Calculated properties

Crystal, Space group, System, Functional, Remark, Result
tin monoxide, Pca2₁, electrons as charge carriers, r²SCAN + SOC, -, highest power factor over relaxation time (300 K) 12 ×10¹⁰ W/(m K² s); highest power factor over relaxation time (600 K) 43 ×10¹⁰ W/(m K² s); highest power factor over relaxation time (900 K) 78 ×10¹⁰ W/(m K² s)
RbNaS, P4/nmm, electrons as charge carriers, HSE06 + SOC, -, highest power factor over relaxation time (300 K) 2.2 ×10¹⁰ W/(m K² s); highest power factor over relaxation time (600 K) 6.2 ×10¹⁰ W/(m K² s); highest power factor over relaxation time (900 K) 11 ×10¹⁰ W/(m K² s)
tellurium trioxide, C2/m, electrons as charge carriers, r²SCAN + SOC, -, highest power factor over relaxation time (300 K) 2.9 ×10¹⁰ W/(m K² s); highest power factor over relaxation time (600 K) 7.8 ×10¹⁰ W/(m K² s); highest power factor over relaxation time (900 K) 14 ×10¹⁰ W/(m K² s)
BaZrF6, Cmme, holes, HSE06 + SOC, -, highest power factor over relaxation time (300 K) 13 ×10¹⁰ W/(m K² s); highest power factor over relaxation time (600 K) 21 ×10¹⁰ W/(m K² s); highest power factor over relaxation time (900 K) 21 ×10¹⁰ W/(m K² s)
Li₂(BF₄)F, I4₁/amd, electrons as charge carriers, HSE06 + SOC, -, highest power factor over relaxation time (300 K) 3.6 ×10¹⁰ W/(m K² s); highest power factor over relaxation time (600 K) 9.8 ×10¹⁰ W/(m K² s); highest power factor over relaxation time (900 K) 18 ×10¹⁰ W/(m K² s)
cubic CsSnCl3, Pm-3m, holes, r²SCAN + SOC, "The undoped crystal's own electrons and holes change the coefficient by 10 μV/K or more up to 10¹⁸ per cm³ at 900 K, and the second set's often at heavier doping and lower temperature too. Those values hang on the gap, and on giving electrons and holes the same relaxation time. r2SCAN usually makes a gap too narrow. HSE06 gives these bands a gap of 0.81 eV", highest power factor over relaxation time (300 K) 1.0 ×10¹⁰ W/(m K² s); highest power factor over relaxation time (600 K) 2.9 ×10¹⁰ W/(m K² s); highest power factor over relaxation time (900 K) 5.6 ×10¹⁰ W/(m K² s)
ordered BeTe₀.₅Se₀.₅, P4̄m2, p-type carriers, r²SCAN + SOC, -, "highest power factor over relaxation time (with a coefficient of at least 100 microvolt per K, 300 K) 4.0 ×10¹⁰ W/(m K² s); highest power factor over relaxation time (with a coefficient of at least 100 microvolt per K, 600 K) 20 ×10¹⁰ W/(m K² s)"
AgPb₂Br₅, C2/c, electrons as charge carriers, HSE06 + SOC, -, highest power factor over relaxation time (300 K) 12 ×10¹⁰ W/(m K² s); highest power factor over relaxation time (600 K) 17 ×10¹⁰ W/(m K² s); highest power factor over relaxation time (900 K) 18 ×10¹⁰ W/(m K² s)
Cu2SiSe3, Cmc21, electrons, r²SCAN + SOC, "The undoped crystal's own electrons and holes change the coefficient by 10 μV/K or more up to 10¹⁸ per cm³ at 900 K, and the second set's often at heavier doping and lower temperature too. Those values hang on the gap, and on giving electrons and holes the same relaxation time. r2SCAN usually makes a gap too narrow. HSE06 gives these bands a gap of 1.68 eV", highest power factor over relaxation time (300 K) 11 ×10¹⁰ W/(m K² s); highest power factor over relaxation time (600 K) 28 ×10¹⁰ W/(m K² s); highest power factor over relaxation time (900 K) 40 ×10¹⁰ W/(m K² s)
SrZn(OH)₄·H₂O, P1̄, electrons as charge carriers, HSE06 + SOC, -, highest power factor over relaxation time (300 K) 2.8 ×10¹⁰ W/(m K² s); highest power factor over relaxation time (600 K) 7.9 ×10¹⁰ W/(m K² s); highest power factor over relaxation time (900 K) 14 ×10¹⁰ W/(m K² s)
BaP3, C2/m, holes, HSE06 + SOC, -, "highest power factor over relaxation time (with a coefficient of at least 100 microvolt per K, 300 K) 17 ×10¹⁰ W/(m K² s)"
SbAsO4, P21/m, electrons, HSE06 + SOC, -, highest power factor over relaxation time (300 K) 17 ×10¹⁰ W/(m K² s); highest power factor over relaxation time (600 K) 47 ×10¹⁰ W/(m K² s); highest power factor over relaxation time (900 K) 72 ×10¹⁰ W/(m K² s)